hybrid DFT (HSE06) gives a neutral N interstitial in Mn2CoGe (P4/mmm) (32-atom cell) a net spin moment of the cell of 69.28 μB and a largest spin moment on one atom of 3.641 μB.
r2SCAN+rVV10 predicts that Rh_Fe in orthorhombic K2FeC4O4 (Fddd) (substituted fraction x = 1/4) has a net spin moment of the cell of 1 μB and a largest spin moment on one atom of 0.053 μB.
DFT-LDA gives Se_Br in rhombohedral SnZrBr6 (R-3) (substituted fraction x = 1/24) (remark: doubtful: the moment doesn't fit the electron count, so bands are partly filled on this k-mesh) a net spin moment of the cell of 0.740 μB and a largest spin moment on one atom of 0.222 μB.
r2SCAN+D3(BJ) gives Ca substituting for Mg (site 1 of 2) in Mg3VO4 (Cmmm) (1 in 12) a net spin moment of the cell of 0.000 μB and a largest spin moment on one atom of 2.337 μB.
AM05 gives Ru substituting for Al in AgAlTe2 (I-42d) (1 in 10) a net spin moment of the cell of 1 μB and a largest spin moment on one atom of 0.696 μB.
DFT (r2SCAN) predicts that Ag substituting for Cu in Cu2CoGeS4 (I-42m) (1 in 8) (remark: not the ground state) has a net spin moment of the cell of 12 μB and a largest spin moment on one atom of 2.332 μB.
DFT (r2SCAN) gives C substituting for S (site 3 of 3) in hexagonal Ga2S3 (P61) (1 in 18) a net spin moment of the cell of 2 μB.
hybrid DFT (HSE06) gives Ta_Mo (site 2 of 3) in monoclinic WMo3S2Se6 (Pm) (substituted fraction x = 1/6) (remark: doubtful) a net spin moment of the cell of 0.500 μB and a largest spin moment on one atom of 0.086 μB.